## CoPdPt7 (space group Fmm2)
PET-OMat-S (machine-learned potential) results
volume of the unit cell (Z = 4): 545.1 Å³
volume per atom: 15.14 Å³

## 1T-NbTe2 (space group P-3m1)
vdW-DF3-opt2 results
volume of the unit cell: 78.81 Å³
number of formula units Z: 1

## FePaO4 (space group I41/amd)
r²SCAN+U results
volume of the unit cell: 325.7 Å³
number of formula units Z: 4
volume per atom: 13.57 Å³

## Ni6Fe10O21 (space group P-3)
r²SCAN+U results
volume of the unit cell (37 atoms): 367.0 Å³

## NaCl-type SnSe
LDA results
volume of the unit cell: 210.5 Å³
number of atoms in the cell: 8
volume per atom: 26.31 Å³

## Cs2HfBr4ClI (space group I4mm)
PET-OMat-S+D3(BJ) (machine-learned potential) results
volume of the unit cell: 663.6 Å³
number of formula units Z: 2

## BP (space group P6_3/mmc)
WC results
volume of the unit cell: 41.15 Å³
number of atoms in the cell: 4

## GdCuGaGe24Si32P5 (space group P1)
r²SCAN results
volume of the unit cell: 1348 Å³
number of atoms in the cell: 64
volume per atom: 21.07 Å³

## LaBa2NbO6 (space group P4/mmm)
PBEsol results
volume of the unit cell (10 atoms): 163.9 Å³

## Au4Ag5 (space group I4/mmm)
r²SCAN results
volume of the unit cell (Z = 2): 313.3 Å³
volume per atom: 17.41 Å³

## ordered Sn0.5Ge0.5C (space group R3m)
PBE results
volume of the unit cell (hexagonal axes): 172.1 Å³
number of atoms in the cell: 12

## VPdSi2 (space group P4/mmm)
PBEsol results
volume of the unit cell: 52.34 Å³
number of formula units Z: 1

## Ac2Mn3O9 (space group I23)
r²SCAN results
volume of the unit cell: 728.6 Å³
number of atoms in the cell: 56

## ZB GaAs
WC results
volume of the unit cell: 185.7 Å³
number of atoms in the cell: 8

## Pb2MnO4 (space group P-42_1c)
LDA results
volume of the unit cell: 798.6 Å³
number of atoms in the cell: 56

## ZnSnO2 (space group I4mm)
MACE-MPA-0 (machine-learned potential) results
volume of the unit cell (Z = 2): 131.3 Å³

## Td-TaIrTe4
PET-MAD-S 1.6+D3(BJ) (machine-learned potential) results
volume of the unit cell (24 atoms): 633.4 Å³

## wurtzite ZnTe (space group P63mc)
r²SCAN results
volume of the unit cell: 114.4 Å³
number of atoms in the cell: 4

## wurtzite HgSe
LDA results
volume of the unit cell: 110.4 Å³
number of atoms in the cell: 4
volume per atom: 27.59 Å³

## Mo3Ge2Si4 (space group Fmm2)
PBEsol results
volume of the unit cell (Z = 4): 497.5 Å³

## Zr8Al2C3N3 (space group P-3m1)
MACE-MPA-0 (machine-learned potential) results
volume of the unit cell: 236.4 Å³
number of formula units Z: 1

## La2Mn2Rh3B4 (space group Fmmm)
PBEsol results
volume of the unit cell (44 atoms): 596.9 Å³

## Y6In2N (space group Fm-3m)
r²SCAN results
volume of the unit cell (36 atoms): 918.4 Å³

## ordered Ge1.5Si1.5N4 (space group C2)
PBEsol results
volume of the unit cell (28 atoms): 292.1 Å³